The (211) face of La4Bi3 (I-43d) (La-terminated, with La and Bi beneath) was studied in r2SCAN+rVV10, where its work function equals 2.50 eV.